r2SCAN gives Ba2MnP2O8 (space group C2/m) a unit cell volume of 428.2 Å³ and a number of atoms in the cell of 26.